Crystal & Space group & Theory & Result \\
\hline
ordered Sr0.5Ca0.5MgSi & P-3m1, no. 164 & DFT (r2SCAN) & field gradient Vzz (Sr) -1.17 ×10²¹ V/m²; field gradient's asymmetry (Sr) 0.00; quadrupole coupling size (Sr) 8.66 MHz; highest NQR line (Sr) 1.44 MHz; field gradient Vzz (Ca) 0.11 ×10²¹ V/m²; field gradient's asymmetry (Ca) 0.00 \\
AuTeBr8 & P-1 & r2SCAN+rVV10 & field gradient Vzz (Te) -16.0 ×10²¹ V/m²; field gradient's asymmetry (Te) 0.14 \\